Calculations on LaRuAsO (P4/nmm) with r2SCAN yield a Ru quadrupolar coupling magnitude of 48.4 MHz, a position of the highest-frequency peak in the ruthenium NQR spectrum of 14.5 MHz, an EFG V_zz (As) of -5.45 ×10²¹ V/m², an EFG asymmetry parameter η at the As site of 0.00, an As quadrupolar coupling magnitude of 41.0 MHz and a position of the highest-frequency peak in the arsenic NQR spectrum of 20.5 MHz.

With r2SCAN, we obtain for Hf3GeN (Cmcm) a bulk modulus B_0 of 181 GPa.

Calculations on Sc2RuP (Amm2) with HSE06 yield a cell volume per atom of 17.5 Å^3/atom.

With r²SCAN+U, we obtain for Mg2NiNb2O8 (C2/c) (at 300 K) a median free path of the heat carriers of 34 nm, a median v_g of heat-carrying phonons of 3.3 km s⁻¹ and a κ-weighted median phonon relaxation time of 9.1 ps.

With HSE06, we obtain for AgNO3 (R-3c) (+4.5% shear strain between [0001] and [11-20]) a calculated band-gap energy of 3.34 eV.

With r2SCAN, we obtain for NiAuZn3 (P2_1/m) a heat of formation of -0.17 eV atom⁻¹.

With r2SCAN, we obtain for CoAuSn6 (R-3) an electronic density of states near the Fermi level (within about 0.2 eV) of 0.504 states/eV per atom.

Calculations on Pnma P2O5(100) on I-42m Cu2CdSiTe4(110) with r²SCAN+rVV10 with HSE06 band edges yield a VBO (P2O5 relative to Cu2CdSiTe4) of -6.02 eV and a CBO (P2O5 relative to Cu2CdSiTe4) of 0.45 eV.